Computed values

Task: estimate the r²SCAN result for hexagonal AlB$_2$ (space group P6/mmm).
Answer: r2SCAN pairing gap variation over the Fermi surface, with spin-orbit correction if any 99 %, clean-limit London penetration depth (r2SCAN, with any spin-orbit correction) 26 nm, ξ$_0$ (clean limit, r2SCAN + any SOC correction) 520 nm, product λ⟨ω²⟩ of EPC constant and mean square phonon frequency in r2SCAN, with any SOC correction 1621 meV² and r2SCAN logarithmically averaged phonon energy ħω_log, with the spin-orbit coupling correction if any 47.2 meV